Crystal & Space group & Theory & Result \\
\hline
Ru$_2$SiV & P4/mmm & DFT-r2SCAN & volume of the unit cell (Z = 1) 51.27 Å³ \\
K$_2$Se$_4$TaTl & I-42m & DFT (LDA) & volume of the unit cell 459.4 Å³; number of atoms in the cell 16; volume per atom 28.71 Å³ \\
BiAs2InSe2Te4 & Pm & r2SCAN+rVV10 & volume of the unit cell (20 atoms) 586.0 Å³ \\
SnTeTl$_2$ & I-42d & SevenNet-0 (machine-learned potential) & volume of the unit cell 640.0 Å³; number of formula units Z 4 \\